First-principles data

Q: What does MACE-MPA-0 (machine-learned potential) give for P1 Ti1 in P-6m2, no. 187?
A: The unit-cell volume is 31.09 Å³ and the number of atoms in the cell is 2.

Q: What does r²SCAN+rVV10 give for CsCl-type PdAl?
A: The conventional cell volume (2 atoms) is 28.20 Å³.

Q: What does r²SCAN+rVV10 give for Pd5 Te3 in C2, no. 5?
A: The volume of the unit cell is 657.9 Å³ and the number of formula units Z is 4.

Q: What does PET-MAD-S 1.6 (machine-learned potential) give for Fr1 Sn1 Te3 in P-1, no. 2?
A: The conventional cell volume (Z = 2) is 451.7 Å³.

Q: What does DFT-r2SCAN give for Ba1 Se4 Ta2 in Cmm2, no. 35?
A: The volume of the conventional unit cell (28 atoms) is 703.4 Å³ and the volume per atom is 25.12 Å³.

Q: What does rVV10 give for Re1 Se4 Te4 W3 in P3m1, no. 156?
A: The unit-cell volume (12 atoms) is 287.3 Å³.

Q: What does vdW-DF-cx give for Hg8 In1 in I4/mmm, no. 139?
A: The unit cell volume is 441.9 Å³ and the number of atoms in the cell is 18.

Task: estimate the vdW-DF2 result for LaCoIrGe2 in I-4m2.
Answer: unit cell volume (Z = 2) 200.1 Å³